Simulation summary

Formula, Space group, Method, Remark, Result
NiCr(BO3)2, "P1, triclinic", r2SCAN+U, -, magnetic moment 0.00 μB per formula unit
LaCuF6, "R-3m, rhombohedral", PBEsol+SOC, other calculations of this phase find no net moment, total magnetic moment per formula unit 2.00 μB
Bi31NiO32Se16, P4mm, DFT (r2SCAN), the magnetic order is undecided, net moment per formula unit 1.00 μB
CrHfO5, P41212, r2SCAN+rVV10, -, net magnetic moment 0.00 μB per formula unit
Mn2AlC, "P6_3/mmc, hexagonal", DFT (r2SCAN), -, total spin moment 0.00 μB/formula unit
Ba2PdTiO6, "Fm-3m, cubic", r2SCAN+rVV10, -, magnetic moment 0.00 μB/formula unit
CuNb2O6, P42/mnm, hybrid DFT (HSE06), -, net moment 1.00 μB/formula unit
Cs2VW5O18, "Cmmm, orthorhombic", PBE+U, another spin order may be lower, magnetic moment 0.99 μB/formula unit